Cs$_{2}$HgF$_{4}$ (space group I4/mmm) by DFT-HSE06 => calculated minimum direct band gap 5.27 eV, calculated band gap with SOC 3.68 eV, calculated E$_{g}$^dir (with SOC) 5.16 eV
AgZn$_{2}$(AsO$_{4}$)$_{2}$ (space group P$\bar{1}$) by DFT-HSE06 => calculated minimum direct band gap 2.27 eV, calculated band gap with SOC 2.23 eV